r2SCAN with spin–orbit coupling run on Cs3RbPo2 (P-4m2) finished: VB spin splitting = 1 meV, conduction band spin-splitting energy = 0.00 meV
r2SCAN run on Mn4Al13Si4 (F-43m) finished: elastic stiffness constant C11 = 222 GPa, elastic stiffness constant C12 = 47.8 GPa, elastic stiffness constant C44 = 67.0 GPa
r2SCAN run on CaMg2Cu2Sn2 (R-3m) finished: nearest-neighbour Cu–Sn distance = 2.62 Å, nearest-neighbour Mg–Cu distance = 2.79 Å, nearest-neighbour Ca–Sn distance = 3.29 Å
r2SCAN+rVV10 run on CdGaAlTeS3 (P1) finished: calculated lowest direct bandgap = 2.57 eV, calculated E_g (with SOC) = 2.50 eV